DFT results

alpha-MgH2 (space group P42/mnm) (at 1.5 GPa) was studied in HSE06+BSE, where its Eb^exc of the direct-exciton ground state equals 0.468 eV, its lowest optically allowed excitonic transition energy equals 5.501 eV and its real part of the complex refractive index at 589 nm with excitonic effects equals 2.208. Experimentally, MgH2 (P42/mnm) at ambient pressure has a refractive index of 1.96 (at 589 nm, greatest principal value).